PBEsol, with the gap widened to HSE06's gives Cd4BeTe5 (I-4, tetragonal) an electronic part of the relative permittivity after widening the bandgap to that of HSE06 of 7.2 and a static permittivity εs (HSE06-corrected band gap) of 10.2.